Calculated properties

When AlB$_{2}$N$_{2}$P in I$\bar{4}$m2, tetragonal is calculated with r2SCAN, the lowest optical phonon at the zone centre (negative if imaginary) is 283.3 cm⁻¹, the mean lattice thermal conductivity at 300 K is 42.37 W/(m K), the lattice thermal conductivity across the c axis at 300 K is 49.73 W/(m K) and the mean lattice thermal conductivity at 300 K with a single isotope of each element is 43.54 W/(m K).

When YCuOSe in P4/nmm, tetragonal (pressure: 5 GPa) is calculated with PBEsol, the lowest optical phonon at the zone centre (negative if imaginary) is 77.61 cm⁻¹.